Simulation summary

compound & symmetry & system & functional & remark & result \\
\hline
Au5Cu4Ge2Sb & P3m1 & - & PBEsol & - & calculated energy band gap 0.00 eV \\
tetragonal Mg₄IrCu & I422, #97 & 5 GPa & HSE06 & - & lowest optical phonon frequency at Γ (imaginary shown as negative) 116.2 cm-1 \\
BL SiAs₂ & - & - & r2SCAN+rVV10 & this method failed a lab check: normal stiffness & normal stiffness K_n 46.6 GPa/nm \\
monoclinic Ag₂ZnGeSeS₃ & Cm, #8 & - & DD-r2SCANH with spin-orbit coupling & - & calculated energy band gap 1.65 eV \\
trigonal Ca₂SF₂ & P-3m1, #164 & shear strain of +3% between the [0001] and [1-100] directions & PET-OMat-S (machine-learned potential) & - & lowest optical phonon frequency at Γ (imaginary shown as negative) 141.8 cm-1 \\
monoclinic SrPt₂Sn₂ & C2/m, #12 & - & r2SCAN & - & imaginary part of the interband dielectric function at 3 eV 8.0; imaginary part of the interband dielectric function at 5 eV 6.3 \\
cubic Cu₃Cr₄O₁₂ & Im-3, #204 & - & r2SCAN+U & - & principal EFG component V_zz at the Cu site -13.8 ×10²¹ V/m²; Cu quadrupolar asymmetry parameter η_Q 0.09; magnitude of the Cu quadrupole coupling constant 73.3 MHz; highest Cu NQR frequency 36.7 MHz; principal EFG component V_zz at the Cr site 4.12 ×10²¹ V/m²; Cr quadrupolar asymmetry parameter η_Q 0.82 \\
Tl2Nb3Br9 & C2/m & - & r2SCAN+rVV10 shifted to the HSE06 gap & - & refractive index n_b at 589 nm 2.41; refractive index at 589 nm nearly normal to the ab plane 2.44; principal refractive index at 589 nm (8° from a) 2.54 \\
tetragonal Co₃B & I-4, #82 & - & r2SCAN & - & principal EFG component V_zz at the B site 0.28 ×10²¹ V/m²; B quadrupolar asymmetry parameter η_Q 0.34; magnitude of the B quadrupole coupling constant 0.272 MHz; highest B NQR frequency 0.138 MHz \\
eulytite-type Bi₄Ge₃O₁₂ & - & oxygen-site vacancy & DD-RSH-CAM & further charges may be stable & ε(2+/0) − E_v 2.88 eV; E_c − ε(2+/0) 3.21 eV \\
monoclinic RbCuCl₄ & C2/c, #15 & - & HSE06 & - & calculated energy band gap 1.85 eV \\
Ti₃Al(10-10) [P6₃/mmc]/FeAl₃Si₂(100) [Pbcn] & - & - & r2SCAN+rVV10 & - & work of separation W_sep 3.56 J m-2; closest atomic contact across the interface 2.47 Å; V_CPD -0.960 eV \\
hexagonal Y₃RhPt₂In₃ & P-62m, #189 & - & r2SCAN & - & abs. cross section per particle volume (small sphere in water, 400–700 nm) 16 μm²/μm³; abs. cross section per particle volume (small sphere in water, 700–1350 nm) 8.0 μm²/μm³ \\
FeTeS & Pmn21 & - & r2SCAN & - & shear modulus of elasticity 93.5 GPa; Young's modulus E 221 GPa; Poisson's ratio σ 0.18; mass per unit volume 6.89 g/cc; hydrostatic bulk modulus 116 GPa; universal anisotropy index A^U 0.19 \\
cubic PdSi₆₄ & P-43m, #215 & zinc interstitial & the study of a defect (r2SCAN, against HSE06's band edges) & - & E_form (mid-gap Fermi level, growth conditions favoring the defect) 2.50 eV; energy to form the interstitial from its elemental reservoir at a mid-gap Fermi level 2.33 eV \\
cubic CuCr₄VSe₈ & F-43m, #216 & - & r2SCAN & - & average spin moment m_s per Cr site including the moments it induces 2.98 Bohr magnetons; average spin moment m_s per V site including the moments it induces 2.07 Bohr magnetons \\
hexagonal Hf₃Rh₂In₃ & P-62m, #189 & species: Al, start: crystal & r2SCAN & - & energy liberated by reaction with solid Al 0.68 eV per Al atom; first-step aluminum uptake by weight of starting material 10.8 % \\
triclinic Na₂Cu₂Si₄O₁₁ & P-1, #2 & - & r2SCAN+U & - & principal EFG component V_zz at the Na site -1.22 ×10²¹ V/m²; Na quadrupolar asymmetry parameter η_Q 0.93; magnitude of the Na quadrupole coupling constant 3.06 MHz; highest Na NQR frequency 1.74 MHz; principal EFG component V_zz at the Cu site -15.2 ×10²¹ V/m²; Cu quadrupolar asymmetry parameter η_Q 0.24 \\
rhombohedral PbMg₃Cl₈ & R-3m, #166 & - & r2SCAN+rVV10 & - & CBM effective mass 0.85 m_0 \\
orthorhombic BaAu₄Sn & Cmcm, #63 & - & r2SCAN & - & principal EFG component V_zz at the Ba site -2.25 ×10²¹ V/m²; Ba quadrupolar asymmetry parameter η_Q 0.39; magnitude of the Ba quadrupole coupling constant 12.9 MHz; highest Ba NQR frequency 6.59 MHz \\
rhombohedral MgPbMn₂Te₄ & R3m, #160 & - & HSE06 & not the ground state & maximum local spin moment 4.697 Bohr magnetons \\
LuWO4Cl & P-1 & holes & r2SCAN + SOC & - & max. power factor/τ (T = 300 K) 21 ×10¹⁰ W/(m K² s); max. power factor/τ (T = 600 K) 27 ×10¹⁰ W/(m K² s); max. power factor/τ (T = 900 K) 30 ×10¹⁰ W/(m K² s) \\
orthorhombic Sr₃OsN₃ & Cmcm, #63 & - & HSE06 & - & largest unsigned sphere-projected magnetic moment among osmium sites 0.32 Bohr magnetons; largest unsigned sphere-projected magnetic moment among nitrogen sites 0.12 Bohr magnetons \\
MnPd2Au9 & P4/mmm & - & r2SCAN + SOC & - & magneto-crystalline anisotropy energy density K_MCA -0.44 MJ/m³; E_MAE -0.56 meV per magnetic atom; spin magnetization 0.26 T \\